Within r2SCAN, Sn3Ti5S (P63/mcm, no. 193) is found to have a Ti 3d electron count per atom (filled states) of 3.0, a barycentre of the filled part of the Ti 3d band referenced to the Fermi energy of -1.74 eV, a Sn 5s electron count per atom (filled states) of 1.4, a barycentre of the filled part of the Sn 5s band referenced to the Fermi energy of -8.11 eV, a Sn 5p electron count per atom (filled states) of 3.1 and a barycentre of the filled part of the Sn 5p band referenced to the Fermi energy of -3.02 eV.